* BaMo2O2(P2O7)2 (#14): r²SCAN+U formation energy from the elements -2.49 eV atom⁻¹
* K2CdBr2Cl2 (#12): LAK (remark: doubtful: it includes the strain energy of another functional's geometry) formation energy from the elements -1.86 eV atom⁻¹
* Ca3Fe5Sn3O16 (#6): r²SCAN+U formation energy from the elements -2.12 eV atom⁻¹
* Cu8Ga (I4/mmm): DFT-HSE06 formation energy from the elements -0.06 eV atom⁻¹
* LiZrPdGa (#216): DFT-r2SCAN formation energy from the elements -0.67 eV atom⁻¹
* K2MgCl3F (#71): DFT-r2SCAN formation energy from the elements -2.54 eV atom⁻¹
* Rb3GaF6 (P-1): PET-MAD-S 1.6+D3(BJ) (machine-learned potential) formation energy from the elements -3.10 eV atom⁻¹
* Mg4TiNb3N8 (R-3m): DFT-r2SCAN formation energy from the elements -1.31 eV atom⁻¹